With r2SCAN+rVV10, we obtain for Cs₂Rb₃AgSb₂ (space group R3m) a conventional cell volume (hexagonal axes) of 1002 Å³ and a number of atoms in the cell of 24.
Calculations on CsLiCdS₂ (space group I4̄m2) with PBEsol+D3(BJ) yield a conventional cell volume (10 atoms) of 233.9 Å³.
Calculations on MgZn₃O₄ (space group P3m1) with DFT (PBEsol) yield a conventional cell volume of 189.8 Å³ and a number of formula units Z of 2.
With DFT (r2SCAN), we obtain for NaRuF₆ (space group P312) a conventional cell volume (Z = 1) of 114.1 Å³.
With SevenNet-l3i5 (machine-learned potential), we obtain for TaAu3 (space group I4/mmm) a conventional cell volume of 141.8 Å³ and a number of formula units Z of 2.
Calculations on Si₃C (space group R3m) with vdW-DF2 yield a conventional cell volume (hexagonal axes, 12 atoms) of 190.9 Å³.
Calculations on CsGaTe₂ (space group P4₂/m) with vdW-DF3-opt2 yield a conventional cell volume (Z = 2) of 415.1 Å³ and a volume per atom of 51.89 Å³.
With DFT (PBE), we obtain for FeNiB2 (space group Pmn21) a conventional cell volume (Z = 2) of 63.33 Å³ and a volume per atom of 7.917 Å³.
Calculations on Ni₂Be₉B (space group R3m) with DFT (r2SCAN) yield a conventional cell volume (hexagonal axes) of 281.9 Å³ and a number of formula units Z of 3.
Calculations on Fe2Ni3 (space group C2/m) with PET-OMat-S (machine-learned potential) yield a conventional cell volume (Z = 2) of 111.3 Å³ and a volume per atom of 11.13 Å³.
Calculations on Ba₂MnTeO₆ (space group Fm3̄m) with DFT (r2SCAN) yield a conventional cell volume (40 atoms) of 555.2 Å³.
With vdW-DF-cx, we obtain for Hf₈AsTe₇Se₃₂ (space group C2/m) a conventional cell volume of 2460 Å³ and a number of formula units Z of 2.